Simulation summary

RhSbTe (space group Pmn21) | MACE-MPA-0 (machine-learned potential) | volume of the unit cell 140.9 Å³ | number of atoms in the cell 6
Zr5In2Ge (space group #139) | DFT (PBEsol) | volume of the unit cell (Z = 2) 327.2 Å³
BiGeF5 (space group #1) | DFT (r2SCAN) | volume of the unit cell 225.5 Å³ | number of formula units Z 2
SiN (space group Pnnm) | hybrid DFT (HSE06) | volume of the unit cell 99.43 Å³ | number of atoms in the cell 8
CsCl-type AuGd | SevenNet-0 (machine-learned potential) | volume of the unit cell (2 atoms) 48.49 Å³ | volume per atom 24.25 Å³
ScTi2Si2 (space group #127) | OFR2 | volume of the unit cell 160.4 Å³ | number of atoms in the cell 10 | volume per atom 16.04 Å³
Mn2Fe2PdNi3 (space group #99) | DFT (PBEsol) | volume of the unit cell (Z = 1) 95.12 Å³
TcCdB4 (space group #55) | DFT (r2SCAN) | volume of the unit cell (24 atoms) 241.2 Å³
Cu2CdSnSTe3 (space group #8) | MACE-MPA-0 (machine-learned potential) | volume of the unit cell 458.0 Å³ | number of atoms in the cell 16
AgCoCrS3 (space group P3m1) | DFT (r2SCAN) | volume of the unit cell 109.2 Å³ | number of atoms in the cell 6
fluorite-type SnO2 | DFT (PBEsol) | volume of the unit cell 130.6 Å³ | number of atoms in the cell 12
Na3Mg2OsO6 (space group #12) | DFT (r2SCAN) | volume of the unit cell 257.3 Å³ | number of atoms in the cell 24
Ba5Sb2O2 (space group #123) | DFT (r2SCAN) | volume of the unit cell (Z = 1) 303.7 Å³
TiMoAl6 (space group #123) | DFT (r2SCAN) | volume of the unit cell 121.1 Å³ | number of formula units Z 1
HfZr3SiN2 (space group C2) | PET-MAD-S 1.6 (machine-learned potential) | volume of the unit cell 228.4 Å³ | number of formula units Z 2
KTi2F7 (space group #15) | r2SCAN+U | volume of the unit cell 636.0 Å³ | number of atoms in the cell 40
B2 PdAl | DFT (r2SCAN) | volume of the unit cell (2 atoms) 28.43 Å³
CuAl3O6 (space group #164) | DFT (r2SCAN) | volume of the unit cell 92.10 Å³ | number of formula units Z 1 | volume per atom 9.210 Å³
NbTiSiGe (space group #47) | PET-MAD-S 1.6 (machine-learned potential) | volume of the unit cell 63.27 Å³ | number of formula units Z 1
HfPdSe4 (space group P2/m) | rev-vdW-DF2 | volume of the unit cell 136.0 Å³ | number of formula units Z 1
Sc4MgGa5 (space group P4/mmm) | DFT (r2SCAN) | volume of the unit cell (Z = 1) 186.1 Å³
GaAl3As2PSb (space group #6) | M06-SX | volume of the unit cell (8 atoms) 187.4 Å³
InGa3P3As (space group #38) | PET-MAD-S 1.6 (machine-learned potential) | volume of the unit cell (16 atoms) 355.5 Å³
Li2ClI (space group #166) | DFT (LDA) | volume of the unit cell (hexagonal axes) 240.1 Å³ | number of formula units Z 3
Ca3Co16AlO32 (space group C2) | r2SCAN+U | volume of the unit cell 1150 Å³ | number of formula units Z 2 | volume per atom 11.06 Å³
Rb2Hg3Sn2S8 (space group #2) | DFT (r2SCAN) | volume of the unit cell (Z = 1) 441.9 Å³
Rh2Sb (space group #225) | DFT (r2SCAN) | volume of the unit cell (12 atoms) 215.9 Å³
MnP-type NiGe | DFT (PBE) | volume of the unit cell (Z = 4) 109.9 Å³
Rh3ZnAl2 (space group #123) | DFT (r2SCAN) | volume of the unit cell 79.20 Å³ | number of formula units Z 1 | volume per atom 13.20 Å³
LiI (space group Im-3) | hybrid DFT (HSE06) | volume of the unit cell (Z = 12) 2146 Å³ | volume per atom 89.43 Å³
NiRu2Si2 (space group Pmma) | DFT (r2SCAN) | volume of the unit cell 136.1 Å³ | number of formula units Z 2
CaCd4O5 (space group I4/m) | DFT (r2SCAN) | volume of the unit cell 263.0 Å³ | number of formula units Z 2